Task: estimate the r2SCAN+rVV10 result for a Pnnm OsP₂(101)/Fm-3m KF(100) stack.
Answer: separation work 0.40 J m-2, minimum atom–atom distance between film and substrate 2.16 Å and dipole-induced potential shift at the interface 1.81 eV